Computed values

formula & space group & system & functional & remark & result & lab value \\
\hline
copper scandium selenide CuScSe$_2$ & C2/m & - & DFT (r2SCAN) & - & Cu-projected mean phonon frequency 119 cm^-1; Sc-projected mean phonon frequency 189 cm^-1; Se-projected mean phonon frequency 151 cm^-1 & - \\
Ba3Hf2TiP6 & C2/m & - & optB88-vdW & - & density of states N(E) averaged over approximately E$_F$ ± 0.4 eV 0.253 states/eV per atom; ΔH$_{mix}$ relative to BaTiP$_2$ (R$\bar{3}$m) and BaHfP$_2$ (R$\bar{3}$m) 5.665 meV per atom & - \\
Ti$_4$SiPN$_2$ & P$\bar{6}$m2 & - & DFT (r2SCAN) & - & maximum ρλ over the transport axes 25.6 ×10⁻¹⁶ Ω m² & - \\
Hf$_2$Zn$_2$In intermetallic & P4/mbm & - & DFT (r2SCAN) & - & number of electrons in occupied 5d states per Hf atom 3.5; band center ε_5d − E$_F$ of occupied Hf states -2.14 eV; number of electrons in occupied 3d states per Zn atom 9.9; band center ε_3d − E$_F$ of occupied Zn states -7.65 eV; number of electrons in occupied 5s states per In atom 1.1; band center ε_5s − E$_F$ of occupied In states -6.58 eV & - \\
orthorhombic silicon diarsenide & - & - & HSE06 with spin–orbit coupling & - & Seebeck coefficient S$_a$ of the undoped material at 900 K 438 μV/K; intrinsic S$_{cc}$(900 K) -624 μV/K & - \\
antiperovskite Sc$_3$InN & Pm$\bar{3}$m & tungsten substituting for indium, 1 of 8 replaced & DFT (r2SCAN) & - & length of lattice vector a 4.467 angstrom; average bond length at the dopant site (12 nearest neighbors) 3.036 angstrom; relative change in volume per atom 0.245 % & - \\
copper aluminum fluoride CuAlF$_6$ & R$\bar{3}$ & - & DFT (r2SCAN) & - & bulk elastic modulus 56 GPa & - \\
yttrium scandium oxide YSc$_3$O$_6$ & Ia$\bar{3}$ & (1 1 1) slab & DFT (r2SCAN) & - & surface ionization energy 6.08 eV & - \\
yttrium gallium sulfide Y$_5$GaS$_4$ & I4/m & - & r2SCAN with the coupling to phonons & - & Sommerfeld coefficient γ (r2SCAN, SOC-corrected where applicable) 8.83 mJ/(mol K²) & - \\
SrCa2I6 & C2/m & - & r2SCAN+rVV10 & - & energy above the ground-state hull 9 meV per atom; cohesive energy 3.55 eV per atom; crystal density 4.07 g/cm^3; energy of formation including the spin-orbit interaction -1.852 eV per atom & - \\
tetragonal TbCo9Si2 & I4_1/amd & - & DFT (r2SCAN) & - & V$_{zz}$(Si) 2.24 ×10²¹ V/m²; η$_Q$(Si) 0.45 & - \\
Ni3B & Pnma & - & DFT (PBEsol) & - & ΔH$_f$ -0.30 eV per atom & formation enthalpy = -88.9 kJ/mol, or -0.23 eV/atom (orthorhombic, 298 K) \\
Ba$_3$Ca$_3$As$_4$P$_2$ & P$\bar{6}$2m & - & r2SCAN+rVV10 & - & energy above the ground-state hull 65 meV per atom; cohesive energy 3.95 eV per atom; crystal density 4.09 g/cm^3 & - \\
rubidium praseodymium samarium oxide Rb$_3$Pr$_2$SmO$_6$ & C2/m & - & DFT (r2SCAN) & 4f levels left out & energy above the ground-state hull 2 meV per atom; crystal density 5.73 g/cm^3 & - \\
copper hafnium sulfide Cu$_4$HfS$_4$ & I$\bar{4}$2m & - & DFT (r2SCAN) & - & elastic tensor component C$_{11}$ 131 GPa; elastic tensor component C$_{12}$ 51.6 GPa; elastic tensor component C$_{13}$ 61.7 GPa; elastic tensor component C$_{33}$ 111 GPa; elastic tensor component C$_{44}$ 35.5 GPa; elastic tensor component C$_{66}$ 47.7 GPa & - \\
AsTe$_2$ & P2$_1$ & - & DFT (r2SCAN) & doubtful: the gap is so narrow that the bands may be crossed or inverted & calculated VBM–CBM gap 0.05 eV & - \\
rubidium potassium magnesium antimonide RbKMg$_2$Sb$_2$ & P4mm & - & r2SCAN+rVV10 shifted to the HSE06 gap & - & refractive index in the long-wavelength limit 2.68; electronic contribution to the dielectric constant 7.19; index of refraction at 589 nm 3.18; birefringence in the long-wavelength limit 0.080; Δn(589 nm) 0.203; lowest photon energy with direct absorption coefficient α$_{dir}$ ≥ 1 μm⁻¹ 2.04 eV & - \\
Cu$_8$ZnAl$_2$ intermetallic & P$\bar{1}$ & - & DFT (r2SCAN) & - & closest Cu–Al contact distance 2.54 angstrom; shortest Cu–Cu bond length 2.54 angstrom; closest Cu–Zn contact distance 2.56 angstrom & - \\
Ti$_6$Co$_5$ intermetallic & Cmmm & - & DFT (r2SCAN) & - & bulk elastic modulus 141 GPa & - \\
Co$_3$PdPt$_4$ intermetallic & Cmmm & - & DFT (r2SCAN) & - & PDOS(E$_F$) of cobalt 3d orbitals per eV per atom of Co 0.74; PDOS(E$_F$) of palladium 4d orbitals per eV per atom of Pd 0.49; PDOS(E$_F$) of platinum 5d orbitals per eV per atom of Pt 0.39 & - \\
AgIn$_2$SbTe$_2$ & Cmc2$_1$ & holes & r2SCAN with spin–orbit coupling & The undoped crystal's own electrons and holes change the coefficient by 10 μV/K or more up to 10¹⁸ per cm³ at 300 K, up to 10¹⁹ at 600 K and up to 10²⁰ at 900 K, and the second set's often at heavier doping and lower temperature too. Those values, of which some even have their sign reversed, hang on the gap, and on giving electrons and holes the same relaxation time. r2SCAN usually makes a gap too narrow. HSE06 gives these bands a gap of 0.35 eV & maximum power factor divided by relaxation time at room temperature 6.3 ×10¹⁰ W/(m K² s); maximum power factor divided by relaxation time at 600 K 14 ×10¹⁰ W/(m K² s); maximum power factor divided by relaxation time at 900 K 19 ×10¹⁰ W/(m K² s) & - \\
CaLa$_2$CoSn intermetallic & P4/mmm & - & DFT (r2SCAN) & - & D(E$_F$) 0.51 per eV per atom & - \\
Sr3Ce2HfAs6 & C2/m & - & r2SCAN+rVV10 shifted to the HSE06 gap & - & RI at 589 nm (along b) 2.95; refractive index at 589 nm for light polarized at 4° to a 2.97; 589 nm index of refraction with vibration direction nearly normal to (001) 3.15 & - \\
lanthanum monogermanide (LaGe) & Pnma & - & DFT (r2SCAN) & - & magnetic moment 0.00 Bohr magnetons per atom & - \\